formula & symmetry & system & functional & remark & result \\
\hline
BiPdSr & Pnma & isolated Mn solute atom & r2SCAN+rVV10 & it replaces Pd & dissolution enthalpy under solute-saturated conditions 0.93 eV; relaxation volume ΔV$_{rel}$ 6.1 Å³ per solute atom; solute magnetic moment 4.2 Bohr magnetons \\
PdMn$_{2}$ & I4/mmm & - & r2SCAN+rVV10 & - & density 8.18 g/cm3; cohesive energy 4.13 eV/atom; DOS(E$_{F}$) 0.676 per eV per atom \\